Simulation summary

compound  symmetry  method  calculated band gap [eV]
Ag4GaAl7  P-3m1  r²SCAN  0.00